DFT results

Boltzmann equation in r2SCAN+rVV10 predicts that CuPt-ordered Ga₂AsP has a share of the lattice thermal conductivity that is tunnelling between modes at 300 K by the Boltzmann equation in r2SCAN of 0.00 %, a ratio of the best direction's lattice thermal conductivity to the worst's at 300 K by the Boltzmann equation in r2SCAN of 1.10, a lattice thermal conductivity in its worst direction at 300 K by the Boltzmann equation in r2SCAN of 40.42 W/(m K), a mean width of the phonons, as a share of their frequency, at 300 K by the Boltzmann equation in r2SCAN of 0.60 % and a mean lattice thermal conductivity in r2SCAN with dispersion forces at 300 K of 42.98 W/(m K). Experimentally, GaP0.5As0.5 (alloy, F-43m) has a thermal conductivity of 0.14 W/(cm K) (polycrystal, 273 K, Te-, Se- or Si-doped, n = 2-4e18 cm-3).
DFT (r2SCAN) gives monoclinic V₆W₂Al intermetallic [C2/m] a resistivity times mean free path along worst axis of 16.8 ×10⁻¹⁶ Ω m².